DFT results

Boltzmann equation in PET-MAD, on a structure that the potential relaxed and DFT didn't predicts that ZnAl2Sb2Te [Cmc21] (temperature: 300) has an average lattice thermal conductivity at 300 K from the Boltzmann transport equation with a machine-learned potential of 14.05 W/mK, a largest principal value of the lattice thermal conductivity tensor at 300 K (machine learning interatomic potential, phonon BTE) of 14.92 W/mK, a lattice thermal conductivity along the least conductive direction at 300 K (BTE, machine-learned potential) of 13.49 W/mK, a MLIP-based Boltzmann-transport lattice thermal conductivity anisotropy (highest/lowest direction) at 300 K of 1.11, a mean phonon thermal conductivity κph at 300 K for isotopically pure material (Boltzmann transport, machine-learned force field) of 14.51 W/mK and an average phonon broadening relative to mode frequency at 300 K from the BTE with a machine-learning force field of 1.01 %.

optPBE-vdW gives AuIn2Cu2Sb [R-3m] a mean atomic volume of 21.3 Å^3/atom.

BLYP gives CaAu2Al [P63/mmc] a density of states N(E) averaged over approximately EF ± 0.2 eV of 0.414 states/eV per atom.

r2SCAN predicts that Y6Hf12Ga4N9 [C2/m] has a net spin moment of 0.00 μB per atom.

r2SCAN predicts that CaAl12O19 [P63mc] has a n (E ⊥ c) of 1.756 and a refractive index nc (E ∥ c) of 1.750. In the lab, CaAl12O19 (hexagonal, P63/mmc) shows a refractive index of 1.757 (at 589 nm, in the basal plane, very little SiO2, TiO2 and Fe2O3 impurity) and a refractive index of 1.754 (at 589 nm, along c).

r2SCAN gives a (11-20) slab of Sr3CoIrO6 [R-3c] (terminated by 2 Sr over 2 O) a magnetic moment within the atomic spheres of the uppermost Co atoms of 2.65 μ_B and a magnetic moment within the atomic spheres of the uppermost Ir atoms of 0.42 μ_B.

r²SCAN+rVV10 gives Ra2H2Te [I4/mmm] an average second-order on-site IFC of Ra atoms of 66 N/m, an average second-order on-site IFC of H atoms of 34 N/m and an average second-order on-site IFC of Te atoms of 47 N/m.

r²SCAN+DMFT at 600 K with a fixed double counting gives MnB [Cmcm] (double counting: fixed, bands: r2scan, kelvin: 600) a magnetic-ion PDOS normalized to the total DOS at the poorer DMFT gap edge (0 when the gap is absent or determined by a wide band) of 0.00 %.